La3Sn2O in Pnma / r2SCAN meta-GGA / surface energy γ of the lowest-energy face in its most stable termination: 0.61 J/m² / WF of the most easily formed facet in its most stable termination: 3.34 eV